r2SCAN predicts that Cu₃Zn₂Ga in P3m1 has a cell volume V (Z = 13) of 1000 Å³ and a volume per atom of 12.82 Å³. EAM (force field) gives Co₂Ag₃Cu in P3m1 a cell volume V of 86.78 Å³ and a number of atoms in the cell of 6. r2SCAN gives Ac3Pt8Au in R3m a cell volume V (hexagonal axes, Z = 3) of 730.4 Å³. PBEsol predicts that Rh₂NiInB in P4/mmm has a cell volume V (Z = 1) of 64.81 Å³ and a volume per atom of 12.96 Å³. HSE06 gives RbNa₂OCl in P4/mbm a cell volume V (10 atoms) of 233.4 Å³ and a volume per atom of 23.34 Å³. SCAN gives LaAu in Pnma a cell volume V (8 atoms) of 216.6 Å³ and a volume per atom of 27.07 Å³. HSE06 gives K2TeBr6 in I4/m a cell volume V of 642.3 Å³ and a number of formula units Z of 2. r2SCAN+SOC predicts that BaPt₄Cd in F4̄3m has a cell volume V (24 atoms) of 468.8 Å³. r2SCANh predicts that Ag₁₂Hg₆Ge₅RuS₂₄ in P1 has a cell volume V (Z = 1) of 1107 Å³. PET-OMat-S+D3(BJ) (machine-learned potential) predicts that Ag2ZnSiSe2S2 in Pc has a cell volume V of 352.4 Å³, a number of atoms in the cell of 16 and a volume per atom of 22.02 Å³. MACE-MPA-0 (machine-learned potential) gives ordered Si₀.₃₇₅Ge₀.₆₂₅ in P4̄3m a cell volume V (8 atoms) of 176.4 Å³ and a volume per atom of 22.04 Å³. MACE-MPA-0 (machine-learned potential) gives Al₄BAs₃Sb₂ in Cm a cell volume V of 468.7 Å³ and a number of formula units Z of 2. r2SCAN predicts that zircon-type LuCrO₄ has a cell volume V of 302.4 Å³, a number of atoms in the cell of 24 and a volume per atom of 12.60 Å³. r2SCAN gives CaTmNiGe₃ in Pmmn a cell volume V of 232.6 Å³ and a number of formula units Z of 2. PBE gives PrDyRh₂ in Fm3̄m a cell volume V of 344.2 Å³, a number of atoms in the cell of 16 and a volume per atom of 21.51 Å³. r2SCAN predicts that CaSrZnN₂ in I4mm has a cell volume V (10 atoms) of 176.9 Å³ and a volume per atom of 17.69 Å³. r2SCAN gives CuAl2-type Cr₂B a cell volume V (12 atoms) of 110.8 Å³ and a volume per atom of 9.230 Å³. GFN1-xTB (tight binding) predicts that W2S3Se in P-3m1 has a cell volume V of 209.9 Å³ and a number of atoms in the cell of 12. r2SCAN gives LiIr(SO₄)₂ in C2/m a cell volume V of 267.4 Å³, a number of atoms in the cell of 24 and a volume per atom of 11.14 Å³. PET-MAD-S 1.6 (machine-learned potential) predicts that SnPb3F12 in P4/mmm has a cell volume V (16 atoms) of 359.2 Å³. PBEsol gives BC8 C a cell volume V (16 atoms) of 88.24 Å³. LDA gives Pb₂ClF₅ in I4mm a cell volume V of 372.2 Å³, a number of atoms in the cell of 16 and a volume per atom of 23.27 Å³. r2SCAN+rVV10 gives ordered Mg₀.₂₅Zn₀.₇₅Se in I4̄2m a cell volume V (16 atoms) of 373.0 Å³. optPBE-vdW predicts that ordered Ba₀.₅Sr₀.₅F in C2/m has a cell volume V (8 atoms) of 231.1 Å³. WC predicts that ZnCd3S4 in P-43m has a cell volume V of 188.0 Å³, a number of atoms in the cell of 8 and a volume per atom of 23.50 Å³. r2SCAN gives AgCdGaTe₃ in Cm a cell volume V (Z = 2) of 387.2 Å³. PBE+U predicts that Ir2CoO6 in C2/c has a cell volume V of 491.0 Å³ and a number of atoms in the cell of 36. r2SCAN gives RbKAl₂Ta₂O₆F₆ in Imm2 a cell volume V of 519.5 Å³, a number of formula units Z of 2 and a volume per atom of 14.43 Å³. r2SCAN+rVV10 gives CuMnInTe₃ in Cm a cell volume V of 361.4 Å³, a number of formula units Z of 2 and a volume per atom of 30.12 Å³. PBEsol gives Li₂CuTaTe₄ in P4̄2m (remark: doubtful) a cell volume V (8 atoms) of 246.1 Å³. r2SCAN gives Sc3Bi2Te in C2/m a cell volume V (24 atoms) of 638.6 Å³. N12 predicts that AuPt in P-6m2 has a cell volume V (2 atoms) of 40.22 Å³.